With PBE, we obtain for Bi3AlO6 [R3, no. 146] a conventional cell volume (hexagonal axes, Z = 3) of 438.8 Å³ and a volume per atom of 14.63 Å³.